formula  space group  theory  result
RuMn2V  F-43m  r2SCAN meta-GGA  unit-cell volume 218.4 Å³; number of formula units Z 4
AlNiSc2  P4/mmm  DFT (PBEsol)  unit-cell volume 68.33 Å³; number of formula units Z 1
orthorhombic Co2Si  -  DFT (PBEsol)  unit-cell volume 123.0 Å³; number of formula units Z 4; volume per atom 10.25 Å³
Ti5Zr2C3N4  R3m  PET-OMat-S (machine-learned potential)  unit-cell volume (hexagonal axes, Z = 3) 447.4 Å³; volume per atom 10.65 Å³